{"compound": "2H-NbSe2", "space_group": "P63/mmc", "method": "optB86b-vdW", "conventional cell volume (Z = 2) [Å³]": 129.1, "volume per atom [Å³]": 21.52}
{"compound": "AgZnZr₂", "space_group": "P4/mmm, no. 123", "method": "r²SCAN", "conventional cell volume (Z = 1) [Å³]": 76.29, "volume per atom [Å³]": 19.07}
{"compound": "FGaMnO₃", "space_group": "Imma, no. 74", "method": "r2SCAN+U+rVV10", "conventional cell volume (24 atoms) [Å³]": 233.0}
{"compound": "NbP₂Ta", "space_group": "P4/mmm, no. 123", "method": "LDA", "conventional cell volume [Å³]": 62.73, "number of formula units Z": 1, "volume per atom [Å³]": 15.68}
{"compound": "HfSeTe", "space_group": "P3m1", "method": "optB86b-vdW", "conventional cell volume (Z = 1) [Å³]": 82.21}
{"compound": "Ca2MgMoO6", "space_group": "I4/m", "method": "PET-OMat-S (machine-learned potential)", "conventional cell volume [Å³]": 237.4, "number of formula units Z": 2}
{"compound": "Mg2PbS3", "space_group": "P-3m1", "method": "WC", "conventional cell volume (Z = 1) [Å³]": 120.8}
{"compound": "AsB₂N", "space_group": "P6̄m2, no. 187", "method": "rev-vdW-DF2", "conventional cell volume (Z = 1) [Å³]": 53.73}
{"compound": "BaPt2Zn4", "space_group": "P42/mnm", "method": "r²SCAN", "conventional cell volume [Å³]": 258.3, "number of atoms in the cell": 14}
{"compound": "Ag₁₆Cd₇Ge₈Se₂₄TcTe₈", "space_group": "Cm, no. 8", "method": "r²SCAN", "conventional cell volume [Å³]": 3547, "number of atoms in the cell": 128}
{"compound": "Au₄K₄PbSn", "space_group": "C2, no. 5", "method": "PBEsol", "conventional cell volume [Å³]": 590.0, "number of formula units Z": 2, "volume per atom [Å³]": 29.50}
{"compound": "Au₄SnY", "space_group": "P6/mmm, no. 191", "method": "HSEsol", "conventional cell volume [Å³]": 120.1, "number of atoms in the cell": 6, "volume per atom [Å³]": 20.01}